Computed values

When ternary skutterudite Rh$_{2}$Ge$_{3}$S$_{3}$ is calculated with DFT-r2SCAN, the DOS-weighted average of E − E$_{VBM}$ over occupied S 3p states is -4.46 eV.